First-principles data

compound, symmetry, functional, E_form [eV atom⁻¹]
SrCaPd2O6, Amm2, r²SCAN, -1.64
KLi3Np2S6, "C2/m, monoclinic", r²SCAN, -1.67